r2SCAN run on SrTi2H6 (R-3m, rhombohedral) finished: maximum local magnetic moment = 0.76 Bohr magnetons, μ_0M_s = 0.02 T, absolute DOS spin polarization at EF = 29 %
r2SCAN+U+rVV10 run on Cu2CoSbO5 (Cm) finished: maximum local magnetic moment = 2.63 Bohr magnetons, μ_0M_s = 0.03 T, absolute DOS spin polarization at EF = 20 %, energy change from FM to the most stable non-FM ordering = -16 meV per magnetic atom
r2SCAN run on MnN (P4/mmm) (remark: the magnetic order is undecided) finished: maximum local magnetic moment = 3.43 Bohr magnetons, μ_0M_s = 0.23 T, absolute DOS spin polarization at EF = 21 %, energy change from FM to the most stable non-FM ordering = -171 meV per magnetic atom [expt.: MnN (θ, tetragonally distorted rocksalt, I4/mmm): ordered moment 3.3 μB (for Mn, 298 K, neutron powder diffraction)]
r2SCAN run on Hf4N3 (R-3m) (remark: the magnetic order is undecided) finished: maximum local magnetic moment = 0.09 Bohr magnetons, μ_0M_s = 0.08 T, absolute DOS spin polarization at EF = 16 %